DFT results

| compound | space group | case | functional | n at 589 nm (for ħω < direct E_g) | refractive-index anisotropy Δn at 589 nm (when below the direct energy gap) |
|---|---|---|---|---|---|
| Ca2HgTeO6 | P-1 | gap: HSE06, wavelength: 589, thickness: 500 | r2SCAN with independent particles and HSE06's gap, at 589 nm | 2.04 | 0.126 |
| In₂MgP₄Si | Pmn2₁ | gap: HSE06, wavelength: 589, thickness: 500 | r2SCAN with independent particles and HSE06's gap, at 589 nm | 3.18 | 0.077 |